Simulation summary

1. Zr₄Mo₂In₃C₃ in C2/c, no. 15: DFT (r2SCAN) electric field gradient (EFG) V_zz at molybdenum nuclei 3.27 ×10²¹ V/m², quadrupole asymmetry parameter for molybdenum 0.78, Mo quadrupolar coupling magnitude 1.74 MHz, highest zero-field quadrupole resonance frequency of the Mo nuclei 0.477 MHz